Formula, Symmetry, Method, Result
Li3Ga4AsTe6, "R3, rhombohedral", r2SCAN, "conventional cell volume (hexagonal axes, Z = 3) 1194 Å³; volume per atom 28.42 Å³"
AuInSe2, I4/mcm, r2SCAN, unit-cell volume 375.9 Å³; number of formula units Z 4
Cd2MoC2, Imm2, PBEsol, unit-cell volume 180.4 Å³; number of atoms in the cell 10; volume per atom 18.04 Å³
HfZrS4, C2/c, r2SCAN+D3(BJ), unit cell volume (24 atoms) 538.5 Å³
D024 ThPd3, -, r2SCAN, unit-cell volume 296.2 Å³; number of atoms in the cell 16; volume per atom 18.51 Å³
K2Mo3O10 (potassium trimolybdate), "C2/c, monoclinic", r2SCAN, unit cell volume (60 atoms) 977.4 Å³; volume per atom 16.29 Å³
Ta4SnC2P, "P-6m2, hexagonal", r2SCAN, unit-cell volume (8 atoms) 116.8 Å³
intermetallic MoNi6Zn, "P4/mmm, tetragonal", r2SCAN+rVV10, cell volume V 89.06 Å³; number of atoms in the cell 8
MoReS2Se2, "P3m1, trigonal", PBE+D3(BJ), cell volume V 109.1 Å³; number of formula units Z 1
Li2Zn2AsP, "P-4m2, tetragonal", PBE, volume of the conventional unit cell (6 atoms) 100.6 Å³
titanium copper gold silicide Ti2CuAuSi2, "Immm, orthorhombic", r2SCAN, cell volume V 178.6 Å³; number of atoms in the cell 12
indium sulfide In3S4, "P-43m, cubic", r2SCAN+rVV10, unit cell volume 189.5 Å³; number of formula units Z 1
lithium iron antimonide Li4FeSb2, "P4_122, tetragonal", r2SCAN, unit cell volume 530.9 Å³; number of atoms in the cell 28
SnSb2Te4, "R-3m, rhombohedral", rev-vdW-DF2, "cell volume (hexagonal axes, Z = 3) 684.8 Å³; volume per atom 32.61 Å³"
beryllium lead sulfide Be3PbS4, "P-43m, cubic", PET-OMat-S (machine-learned potential), cell volume V (Z = 1) 153.9 Å³
Rb4HoTm3Se8, R-3m, r2SCAN+rVV10, "conventional cell volume (hexagonal axes, 48 atoms) 1406 Å³"